According to r²SCAN shifted to the HSE06 gap, Al$_2$TeS$_4$ (space group No. 87) has a refractive index n (λ → ∞) of 2.52, a high-frequency dielectric constant of 6.37, an optical constant n at 589 nm of 2.73, a birefringence in the long-wavelength limit of 0.561, a refractive-index anisotropy at 589 nm of 0.750 and a reciprocal dispersive power of 8.8. At the r²SCAN+U+rVV10 level, AgFe$_2$Cl$_8$ (space group No. 12) shows a calculated direct band gap of 0.43 eV. According to r²SCAN, Ba$_2$YPtO$_6$ (space group No. 225) has a site-resolved magnetic moment (Pt) of 0.34 μ_B and a site-resolved magnetic moment (O) of 0.09 μ_B. At the HSE level, LiMnUSe$_4$ (space group No. 74) shows a calculated direct band gap of 0.47 eV. According to r²SCAN, orthorhombic RhSi (010) has an E$_{vac}$ − E$_F$ of 4.82 eV. According to r²SCAN+U, GdFeO3-type SmTiO$_3$ has an average Sm vibrational frequency ω$_{av}$ of 132 cm⁻¹, an average Ti vibrational frequency ω$_{av}$ of 305 cm⁻¹ and an average O vibrational frequency ω$_{av}$ of 398 cm⁻¹. At the HSE level, H_i at the SiO$_2$/Si(001) interface (graded interface model) (1.69×10¹⁴ per cm²) (remark: another sort of site lies lower; a lone dopant may differ; an idealized interface; this method failed its lab check) shows a segregation energy relative to bulk silicon of -0.56 eV and a dopant-induced potential step at the SiO$_2$/Si interface (positive when SiO$_2$ bands rise relative to Si) of -0.28 eV. According to PET-OMat-S (machine-learned potential), MgPd3Cu2 (space group P-3m1) has a frequency of the lowest Γ-point optical mode (negative values denote imaginary frequencies) of 94.83 cm⁻¹. According to SCAN, LaSeH (space group No. 187) has a median photon energy hν for optical transitions of 5.579 eV. According to r²SCAN+rVV10, C$_3$H$_5$N$_5$O (space group No. 14) has a compression modulus of 23 GPa. At the HSE06@PBE level, CaZrO$_3$ (space group No. 63) (on the lattice of SrZrO3) shows a calculated bandgap energy of 5.43 eV. At the r²SCAN level, NiRhCu (space group No. 156) shows a net magnetization of 0.43 μ_B/atom.